First-principles data

## orthorhombic BeS3Si (C222, #21)
r²SCAN+rVV10 results
unit cell volume: 353.4 Å³
number of formula units Z: 4

## monoclinic AgKO2 (C2/c, #15)
AM05 results
unit cell volume (Z = 4): 321.8 Å³

## orthorhombic As2O8RuTi (Amm2, #38)
PBEsol results
unit cell volume (Z = 2): 296.3 Å³

## scheelite-type O4SiZr
HSE06 results
unit cell volume (24 atoms): 234.5 Å³
volume per atom: 9.770 Å³

## hexagonal CoTe (P63/mmc, #194)
r2SCAN results
unit cell volume (Z = 2): 74.64 Å³
volume per atom: 18.66 Å³

## monoclinic BaBeSe2 (C2/c, #15)
PBE results
unit cell volume (Z = 4): 414.9 Å³
volume per atom: 25.93 Å³

## CaZn2As2 (P-3m1)
r2SCAN results
unit cell volume (Z = 1): 104.0 Å³
volume per atom: 20.81 Å³

## monoclinic CsSe2V (C2/c, #15)
PBEsol results
unit cell volume (16 atoms): 508.1 Å³